{"formula": "Sn₂ZrS₂Se₄", "sg": "Cm, No. 8", "xc": "HSE06+D3", "volume of the conventional unit cell [Å³]": 463.4, "number of atoms in the cell": 18}
{"formula": "Ag₄BaAs₂", "sg": "R-3m, No. 166", "xc": "r²SCAN", "cell volume V (hexagonal axes, Z = 3) [Å³]": 466.0}
{"formula": "SnGe3Te4", "sg": "Pmmm", "xc": "GGA-PBEsol", "conventional cell volume (8 atoms) [Å³]": 216.9}
{"formula": "CdGePAs", "sg": "I2₁2₁2₁, No. 24", "xc": "PET-OMAD-S (machine-learned potential)", "unit cell volume [Å³]": 375.8, "number of formula units Z": 4}
{"formula": "CdZnO₂", "sg": "P4/mmm, No. 123", "xc": "MACE-MPA-0 (machine-learned potential)", "unit cell volume [Å³]": 48.23, "number of atoms in the cell": 4}
{"formula": "In₂Ba₃Ge₄", "sg": "C2/m, No. 12", "xc": "PET-OMat-S (machine-learned potential)", "unit-cell volume (Z = 2) [Å³]": 543.8, "volume per atom [Å³]": 30.21}
{"formula": "InCuY₂", "sg": "Fm-3m, No. 225", "xc": "WC", "conventional cell volume [Å³]": 371.8, "number of formula units Z": 4}
{"formula": "Zn₂Gd₂O₅", "sg": "I-42d, No. 122", "xc": "r²SCAN", "unit-cell volume [Å³]": 2006, "number of atoms in the cell": 144}